pyrite-type palladium dinitride [Pa-3, cubic] was studied in r2SCAN, where its lightness in the CIE L*a*b* color space equals 77, its a* (CIELAB colour) equals 10, its b* equals 1 and its C* (CIELAB color) equals 10.

Mg3RuO6 [R-3] (at 300 K) was studied in r2SCAN (remark: metallic, and in good metals electrons carry most of the heat; the lattice part leaves out scattering by electrons, so may be too high), where its phononic part of the thermal conductivity equals 3.3 W/(m K), its phonon thermal conductivity of the isotopically pure crystal equals 3.3 W/(m K), its lattice thermal conductivity at a grain size of 100 nm equals 2.7 W/(m K), its lattice thermal diffusivity (D_lat) equals 1.1 mm²/s, its isochoric heat capacity Cv equals 2.95 MJ/(m³ K) and its anharmonic phonon linewidth as a percentage of phonon frequency (weighted by heat capacity) equals 3.9.

Within HSE06, the barium zirconium telluride BaZrTe3 [Pnma, orthorhombic] is found to have a computed lowest direct bandgap of 0.60 eV.

NbFeRuPt [Pmmm] was studied in r2SCAN + SOC, where its spin contribution to the magnetization equals 0.54 T.

Within r2SCAN, Zr6ON [R32] is found to have a plasma energy ħω_p along a of 2.0 eV and a ħω_p,c of 1.9 eV.

Within r2SCAN, barium zinc oxide [R-3m, rhombohedral] is found to have a principal EFG component V_zz at the Ba site of 9.56 ×10²¹ V/m², an asymmetry parameter η of the Ba EFG tensor of 0.00, a Ba NQCC (absolute value) of 54.6 MHz, a highest-frequency Ba NQR line of 27.3 MHz, a principal EFG component V_zz at the Zn site of -21.4 ×10²¹ V/m² and an asymmetry parameter η of the Zn EFG tensor of 0.00.

the Pt-Cu-Al compound Pt2CuAl [P4/mmm, tetragonal] was studied in r2SCAN, where its shear modulus of elasticity equals 92.1 GPa, its Young's modulus (Y) equals 242 GPa, its Poisson's ratio σ equals 0.31, its ρ equals 14.5 g/cm^3, its B equals 218 GPa and its A_U equals 0.52.

Within PBEsol, ordered ReAs1.5P2.5 [P1, triclinic] is found to have a formation energy from the elements of -0.2 eV per atom.

Within r2SCAN+rVV10, a free-standing 2D crystal of TaSn4S5Se5 [Cm, monoclinic] (2 layers) is found to have a cleaving energy of 0.3 J/m2.

ordered Hg0.5Zn0.5S(010) [Cm, monoclinic] (9.8 Å film) was studied in HISS, where its computed band-gap energy equals 2.6 eV.

Within r2SCAN, TlBa2CuHgO5 [I4mm, tetragonal] is found to have a mean atomic volume of 18 Å^3/atom.

Within PBEsol, HfTiGe2O8 [P2/c, monoclinic] (2 + 2 superlattice) is found to have a computed band-gap energy of 2.6 eV.

Within r2SCAN+rVV10, the calcium lanthanum sulfide CaLa4S5 [I4/m, tetragonal] is found to have a Fermi-level DOS projected onto Ca 3d orbitals (per eV per Ca atom) of 0.24, a Fermi-level DOS projected onto La 5d orbitals (per eV per La atom) of 0.74, a Fermi-level DOS projected onto La 4f orbitals (per eV per La atom) of 0.16 and a Fermi-level DOS projected onto S 3p orbitals (per eV per S atom) of 0.053.

the Y-Re-Al compound Y2ReAl3 [R-3m, rhombohedral] was studied in r2SCAN, where its mean atomic volume equals 19 Å^3/atom.

amorphous Si54Al28Zr18 oxide was studied in r2SCAN+rVV10 (remark: a learned potential made the glass), where its mass density equals 2.909 g/cm^3, its Young's modulus (Y) equals 75.472 GPa, its average coordination number of the cations equals 4.387, its average bond distance equals 1.775 Å and its formation energy relative to the pure elements equals -3.121 eV per atom.

Within PBEsol, 4H-germanium is found to have a wavenumber of the lowest-lying optical phonon at the Brillouin zone centre (negative if imaginary) of 46.62 cm^-1.